DFT results

| Crystal | Space group | Method | Result |
|---|---|---|---|
| orthorhombic ZnCu2SiSe4 | - | HSE06 hybrid DFT | cell volume V (Z = 2) 343.9 Å³ |
| Ag | Fm-3m | r2SCAN meta-GGA | conventional cell volume (4 atoms) 69.09 Å³ |
| V3O7 | P63/m | PBE+U | unit cell volume (Z = 2) 322.2 Å³ |
| Bi2ThLi2 | P-3m1 | HSE06 hybrid DFT | unit-cell volume 140.9 Å³; number of formula units Z 1 |
| AlLi8 | I4/mmm | DFT (PBE) | unit cell volume (18 atoms) 333.9 Å³ |
| Ni2PtFe | P4/mmm | SevenNet-0 (machine-learned potential) | unit cell volume 49.73 Å³; number of formula units Z 1 |
| θ-Al2O3 | C2/m | DFT-LDA | unit cell volume (Z = 4) 184.2 Å³ |
| AlN | F-43m | PBEsol+D3(BJ) | conventional cell volume 82.90 Å³; number of formula units Z 4 |
| ScAuTe2 | P-421m | r2SCAN+rVV10 | cell volume 205.0 Å³; number of formula units Z 2; volume per atom 25.62 Å³ |
| Ga2Rh3V | P4/mmm | HSEsol | conventional cell volume 78.35 Å³; number of formula units Z 1; volume per atom 13.06 Å³ |
| AlCu2Rh2Ti3 | Pmm2 | MACE-MPA-0 (machine-learned potential) | cell volume 117.3 Å³; number of atoms in the cell 8; volume per atom 14.66 Å³ |
| Na2NiSe2 | C2/m | r2SCAN+rVV10 | unit cell volume (20 atoms) 439.4 Å³ |